Crystal & Symmetry & Case & Theory & Remark & Result \\
\hline
α-quartz SiO2 & P3221 & Hf on Si's site next to S on O's site & DFT (r2SCAN) & the host may rearrange around Hf_Si–S_O(+2) & charge-state transition level (+2/+1) referenced to the VBM 0.21 eV \\
monoclinic hafnium(IV) oxide & P2₁/c & Al–Zr defect pair (Al_Hf–Zr_Hf) & hybrid DFT (HSE06) & the host may rearrange around Al_Hf–Zr_Hf(+1) & charge-state transition level (+1/0) referenced to the VBM 0.48 eV; charge-state transition level (+1/0) under the CBM 5.20 eV \\
monoclinic Cd₂BiAg₃O₆ & C2/m & Sn-for-Bi substitution (Sn_Bi) & r2SCAN with HSE06 band edges & - & charge-state transition level (0/-1) referenced to the VBM 0.27 eV; charge-state transition level (0/-1) under the CBM 0.49 eV \\
α-trilithium borate & - & O self-interstitial (Oᵢ) & r2SCAN with HSE06 band edges & further charges may be stable & charge-state transition level (+1/0) referenced to the VBM 0.66 eV; charge-state transition level (+1/0) under the CBM 6.61 eV; charge-state transition level (0/-2) referenced to the VBM 3.17 eV; charge-state transition level (0/-2) under the CBM 4.10 eV \\
triclinic Mo₂Sr₅N₇ & P-1 & C-for-N substitution (C_N), site 2i at 0.03 0.55 0.82 & r2SCAN with HSE06 band edges & - & charge-state transition level (0/-1) referenced to the VBM 1.05 eV; charge-state transition level (0/-1) under the CBM 1.04 eV \\
monoclinic Ca₂Ta₂O₇ (calcium pyrotantalate) & C2/m & W-for-Ta substitution (W_Ta) & DD-RSH-CAM & - & charge-state transition level (+1/0) referenced to the VBM 5.13 eV; charge-state transition level (+1/0) under the CBM 3.25 eV; charge-state transition level (0/-1) referenced to the VBM 7.01 eV; charge-state transition level (0/-1) under the CBM 1.37 eV; charge-state transition level (-1/-2) referenced to the VBM 7.02 eV; charge-state transition level (-1/-2) under the CBM 1.36 eV \\
rhombohedral VGa₃O₇ & R3m & vacancy on the O sublattice (v_O), site 9b at 0.2 0.8 0.77 & hybrid DFT (HSE06) & further charges may be stable; The perfect crystal gains by a distortion that a defect or a carrier set off in another calculation, so it is probably unstable at 0 K, and these numbers are for the undistorted form & charge-state transition level (+2/+1) referenced to the VBM 2.98 eV; charge-state transition level (+2/+1) under the CBM 2.01 eV; charge-state transition level (+1/0) referenced to the VBM 4.87 eV; charge-state transition level (+1/0) under the CBM 0.12 eV \\
Mg2GeS4 & Pnma & Ge on S's site, site 8d at 0.17 0.52 0.25 & DD-RSH-CAM & further charges may be stable & charge-state transition level (+4/+3) referenced to the VBM 0.41 eV; charge-state transition level (+4/+3) under the CBM 3.85 eV; charge-state transition level (+3/+2) referenced to the VBM 1.33 eV; charge-state transition level (+3/+2) under the CBM 2.93 eV; charge-state transition level (+2/+1) referenced to the VBM 1.69 eV; charge-state transition level (+2/+1) under the CBM 2.57 eV \\
wurtzite beryllium monoxide & P6₃mc & B–vacancy defect pair (B_Be–V_O) & PBE0 & B_Be–v_O(-3) can rearrange into a lower defect; B_Be–v_O can rearrange into a lower defect & charge-state transition level (-1/-3) referenced to the VBM 8.35 eV \\
alpha-aluminum(III) oxide & - & F–Ge defect pair (F_O–Ge_Al) & PBE0 & some electrons of F_O–Ge_Al(-3) may be the host's own; some electrons of F_O–Ge_Al(-4) may be the host's own & charge-state transition level (-3/-4) referenced to the VBM 7.80 eV \\
monoclinic C₄H₅N₉Zn & P2₁/c & vacancy on the H sublattice (V_H), site 4e at 0.15 0.63 0.75 & r2SCAN+rVV10 with HSE06 band edges & - & charge-state transition level (+1/0) referenced to the VBM 2.03 eV; charge-state transition level (+1/0) under the CBM 3.59 eV; charge-state transition level (0/-1) referenced to the VBM 4.16 eV; charge-state transition level (0/-1) under the CBM 1.47 eV \\
3R-silver indium oxide & - & Ag self-interstitial (Agᵢ) & DD-RSH-CAM & - & charge-state transition level (+1/0) referenced to the VBM 2.30 eV; charge-state transition level (+1/0) under the CBM 0.06 eV \\